Simulation summary

Cu$_{2}$SbSe$_{4}$ (P-42m) / DFT (r2SCAN) / mean Bader basin volume (Cu): 14.7 Å³ / mean Bader basin volume (Sb): 22.9 Å³ / mean Bader basin volume (Se): 29.2 Å³